Calculated properties

rock-salt AmP was studied in DFT-LDA, where its unit cell volume equals 173.1 Å³ and its number of formula units Z equals 4.

Within r2SCAN meta-GGA, ZnMgLi2 (F-43m) is found to have a unit cell volume of 275.0 Å³ and a number of formula units Z of 4.

Within HSE06 hybrid DFT, ZrNb7Ni (Imm2) is found to have a unit cell volume (18 atoms) of 315.9 Å³ and a volume per atom of 17.55 Å³.

Sn2SiGeO8 (Pmmm) was studied in SCAN, where its unit cell volume equals 124.7 Å³ and its number of formula units Z equals 1.

ordered Hf0.5Ti2.5Zn2 (P4/mmm) was studied in r2SCAN meta-GGA, where its unit cell volume equals 161.8 Å³ and its number of atoms in the cell equals 10.

Mo3Zr (Immm) was studied in DFT (PBEsol), where its unit cell volume equals 131.9 Å³, its number of atoms in the cell equals 8 and its volume per atom equals 16.49 Å³.

Nb2ScCsO7 (P4/mmm) was studied in DFT (PBEsol), where its unit cell volume (11 atoms) equals 162.8 Å³.

B2 MgTl (Pm-3m) was studied in RPBE, where its unit cell volume (2 atoms) equals 53.65 Å³ and its volume per atom equals 26.82 Å³.